Calculated properties

crystal & space group & functional & result \\
\hline
AgCO$_2$ & C2/m & r2SCAN & electronic contribution to the dielectric constant 4.16 \\
TlPaO$_4$ & I4$_1$/a & r2SCAN & electronic contribution to the dielectric constant 6.14; min. optical phonon freq. 37 1/cm; highest Γ-point phonon frequency including LO–TO splitting 627 1/cm \\
NaBF$_4$ & I$\bar{4}$2m & r2SCAN & electronic contribution to the dielectric constant 1.76; lowest zone-center optical phonon frequency 119 1/cm; highest Γ-point phonon frequency including LO–TO splitting 1156 1/cm \\
Sc(CO$_3$)F & Pmma & HSE06 & electronic contribution to the dielectric constant 2.60; lowest zone-center optical phonon frequency 71 1/cm; highest Γ-point phonon frequency including LO–TO splitting 1817 1/cm \\
AgSr$_2$BiS$_4$ & Cmmm & r2SCAN & electronic contribution to the dielectric constant 8.11; min. optical phonon freq. -72 1/cm; highest Γ-point phonon frequency including LO–TO splitting 280 1/cm \\